First-principles data

L21 Co2NbSn
functional: DFT (r2SCAN)
magnetization: 0.60 T
spin polarization at EF: 93 %
experiment: saturation moment per atom 0.13 μB (L2_1)